crystal & space group & theory & result \\
\hline
triclinic C$_{14}$H$_{10}$CdN$_{6}$S$_{2}$ & P-1 & r2SCAN+rVV10 & number of electrons in occupied 1s states per H atom 0.7; occupied H 1s band centre relative to the VBM -6.26 eV; number of electrons in occupied 3p states per S atom 4.4; occupied S 3p band centre relative to the VBM -2.05 eV \\
K2EuMgSb2 & Pmc21 & r2SCAN+rVV10 & number of electrons in occupied 3p states per K atom 6.0; occupied K 3p band centre relative to the VBM -15.90 eV; number of electrons in occupied 5d states per Eu atom 1.5; number of electrons in occupied 4f states per Eu atom 7.0; occupied Eu 4f band centre relative to the VBM -0.19 eV; number of electrons in occupied 5s states per Sb atom 1.6 \\
rhombohedral LaNa$_{2}$AtO$_{6}$ & R-3 & DFT (r2SCAN) & number of electrons in occupied 5d states per La atom 1.2; occupied La 5d band centre relative to the VBM -2.33 eV; number of electrons in occupied 4f states per La atom 0.2; occupied La 4f band centre relative to the VBM -1.24 eV; number of electrons in occupied 6p states per At atom 1.5; occupied At 6p band centre relative to the VBM -4.92 eV \\
orthorhombic RuV$_{12}$Si$_{3}$ & Pmmm & DFT (r2SCAN) & number of electrons in occupied 3d states per V atom 4.0; band center ε_3d − E$_{F}$ of occupied V states -1.67 eV; number of electrons in occupied 4d states per Ru atom 7.3; band center ε_4d − E$_{F}$ of occupied Ru states -3.25 eV; number of electrons in occupied 3p states per Si atom 3.2; band center ε_3p − E$_{F}$ of occupied Si states -3.66 eV \\
tetragonal IrRu$_{2}$ZrB & P4/mmm & DFT (r2SCAN) & number of electrons in occupied 2p states per B atom 2.5; band center ε_2p − E$_{F}$ of occupied B states -5.06 eV \\
orthorhombic BiRb$_{4}$F & Cmcm & r2SCAN+rVV10 & number of electrons in occupied 4p states per Rb atom 6.0; occupied Rb 4p band centre relative to the VBM -12.50 eV; number of electrons in occupied 6s states per Bi atom 1.8; occupied Bi 6s band centre relative to the VBM -9.07 eV; number of electrons in occupied 6p states per Bi atom 4.6; occupied Bi 6p band centre relative to the VBM -0.51 eV \\
hexagonal TlPdHo & P-62m & DFT (r2SCAN) & number of electrons in occupied 5d states per Ho atom 2.0; band center ε_5d − E$_{F}$ of occupied Ho states -2.41 eV; number of electrons in occupied 4d states per Pd atom 9.3; band center ε_4d − E$_{F}$ of occupied Pd states -3.25 eV; number of electrons in occupied 6s states per Tl atom 1.3; band center ε_6s − E$_{F}$ of occupied Tl states -7.06 eV \\
rhombohedral Fe$_{3}$Ti$_{2}$Ge$_{2}$ & R3m & DFT (r2SCAN) & number of electrons in occupied 3d states per Ti atom 2.9; band center ε_3d − E$_{F}$ of occupied Ti states -2.01 eV; number of electrons in occupied 3d states per Fe atom 7.0; band center ε_3d − E$_{F}$ of occupied Fe states -1.95 eV; number of electrons in occupied 4s states per Ge atom 1.4; band center ε_4s − E$_{F}$ of occupied Ge states -9.60 eV \\
orthorhombic RuTiB & Pbam & DFT (r2SCAN) & number of electrons in occupied 3d states per Ti atom 2.8; band center ε_3d − E$_{F}$ of occupied Ti states -2.39 eV; number of electrons in occupied 4d states per Ru atom 7.2; band center ε_4d − E$_{F}$ of occupied Ru states -2.89 eV; number of electrons in occupied 2p states per B atom 2.6; band center ε_2p − E$_{F}$ of occupied B states -3.85 eV \\
C12H22Cl2MgN10O6 & P-1 & r2SCAN+rVV10 & number of electrons in occupied 2p states per C atom 2.7; occupied C 2p band centre relative to the VBM -5.35 eV; number of electrons in occupied 2p states per O atom 5.1; occupied O 2p band centre relative to the VBM -3.72 eV; number of electrons in occupied 2p states per N atom 3.4; occupied N 2p band centre relative to the VBM -4.28 eV \\
orthorhombic SrZnO$_{2}$ (strontium zinc oxide) & Pnma & DFT (r2SCAN) & number of electrons in occupied 3d states per Zn atom 9.9; occupied Zn 3d band centre relative to the VBM -4.87 eV; number of electrons in occupied 2p states per O atom 5.4; occupied O 2p band centre relative to the VBM -1.92 eV \\
tetragonal CuRhLa$_{2}$As$_{2}$O$_{2}$ & P-4m2 & DFT (r2SCAN) & number of electrons in occupied 5d states per La atom 1.4; band center ε_5d − E$_{F}$ of occupied La states -4.20 eV; number of electrons in occupied 4f states per La atom 0.2; band center ε_4f − E$_{F}$ of occupied La states -3.32 eV; number of electrons in occupied 4d states per Rh atom 8.3; band center ε_4d − E$_{F}$ of occupied Rh states -2.97 eV \\
Ru3Al2Si3 & P-1 & DFT (r2SCAN) & number of electrons in occupied 4d states per Ru atom 7.6; occupied Ru 4d band centre relative to the VBM -3.54 eV; number of electrons in occupied 3p states per Al atom 2.0; occupied Al 3p band centre relative to the VBM -4.83 eV; number of electrons in occupied 3p states per Si atom 2.6; occupied Si 3p band centre relative to the VBM -4.89 eV \\
cubic InAuMgLa & F-43m & DFT (r2SCAN) & number of electrons in occupied 5d states per La atom 2.7; band center ε_5d − E$_{F}$ of occupied La states -2.50 eV; number of electrons in occupied 4f states per La atom 0.2; band center ε_4f − E$_{F}$ of occupied La states -1.90 eV; number of electrons in occupied 5d states per Au atom 9.6; band center ε_5d − E$_{F}$ of occupied Au states -4.59 eV \\
trigonal BaGeWO$_{6}$ & P-31c & DFT (r2SCAN) & number of electrons in occupied 5p states per Ba atom 5.9; occupied Ba 5p band centre relative to the VBM -9.87 eV; number of electrons in occupied 4s states per Ge atom 0.6; occupied Ge 4s band centre relative to the VBM -6.80 eV; number of electrons in occupied 4p states per Ge atom 0.9; occupied Ge 4p band centre relative to the VBM -4.23 eV \\
tetragonal PdCo$_{2}$Sc$_{5}$ & I4/mcm & DFT (r2SCAN) & number of electrons in occupied 3d states per Sc atom 1.8; band center ε_3d − E$_{F}$ of occupied Sc states -1.75 eV; number of electrons in occupied 3d states per Co atom 8.0; band center ε_3d − E$_{F}$ of occupied Co states -1.91 eV; number of electrons in occupied 4d states per Pd atom 9.3; band center ε_4d − E$_{F}$ of occupied Pd states -3.76 eV \\
tetragonal GaIn$_{2}$Co$_{2}$Sc$_{5}$ & P4/mbm & DFT (r2SCAN) & number of electrons in occupied 5p states per In atom 2.5; band center ε_5p − E$_{F}$ of occupied In states -2.44 eV; number of electrons in occupied 4s states per Ga atom 1.3; band center ε_4s − E$_{F}$ of occupied Ga states -6.34 eV; number of electrons in occupied 4p states per Ga atom 2.7; band center ε_4p − E$_{F}$ of occupied Ga states -1.86 eV \\
tetragonal Al$_{4}$Pt$_{3}$RuLa$_{2}$ & P-4m2 & DFT (r2SCAN) & number of electrons in occupied 5d states per La atom 2.0; band center ε_5d − E$_{F}$ of occupied La states -2.73 eV; number of electrons in occupied 4f states per La atom 0.2; band center ε_4f − E$_{F}$ of occupied La states -2.06 eV; number of electrons in occupied 4d states per Ru atom 7.6; band center ε_4d − E$_{F}$ of occupied Ru states -1.99 eV \\
orthorhombic Ga$_{9}$Pd$_{2}$Dy$_{3}$ & Immm & DFT (r2SCAN) & number of electrons in occupied 4p states per Ga atom 2.2; band center ε_4p − E$_{F}$ of occupied Ga states -3.92 eV \\
rhombohedral La$_{8}$P$_{3}$S$_{5}$ & R-3m & r2SCAN+rVV10 & number of electrons in occupied 5d states per La atom 2.0; number of electrons in occupied 4f states per La atom 0.2; band center ε_4f − E$_{F}$ of occupied La states -2.50 eV; number of electrons in occupied 3p states per P atom 3.7; band center ε_3p − E$_{F}$ of occupied P states -2.66 eV; number of electrons in occupied 3p states per S atom 4.5 \\
LuRh4B4-type B$_4$Rh$_4$Tm & - & DFT (r2SCAN) & number of electrons in occupied 5d states per Tm atom 1.9; band center ε_5d − E$_{F}$ of occupied Tm states -3.77 eV; number of electrons in occupied 4d states per Rh atom 8.1; band center ε_4d − E$_{F}$ of occupied Rh states -3.72 eV; number of electrons in occupied 2p states per B atom 2.4; band center ε_2p − E$_{F}$ of occupied B states -4.98 eV \\
orthorhombic NiYBaS$_{3}$ & Cmcm & DFT (r2SCAN) & number of electrons in occupied 5p states per Ba atom 6.0; band center ε_5p − E$_{F}$ of occupied Ba states -13.55 eV; number of electrons in occupied 4d states per Y atom 2.0; number of electrons in occupied 3d states per Ni atom 8.7; band center ε_3d − E$_{F}$ of occupied Ni states -1.96 eV; number of electrons in occupied 3p states per S atom 5.0 \\
cubic AlIr$_{2}$Mg$_{3}$ & Fd-3m & DFT (r2SCAN) & number of electrons in occupied 5d states per Ir atom 8.5; band center ε_5d − E$_{F}$ of occupied Ir states -2.54 eV; number of electrons in occupied 3p states per Al atom 2.5; band center ε_3p − E$_{F}$ of occupied Al states -4.10 eV \\
orthorhombic K$_{2}$N$_{3}$ & Fdd2 & r2SCAN+rVV10 & number of electrons in occupied 3p states per K atom 6.0; band center ε_3p − E$_{F}$ of occupied K states -16.04 eV; number of electrons in occupied 2p states per N atom 3.3; band center ε_2p − E$_{F}$ of occupied N states -7.50 eV \\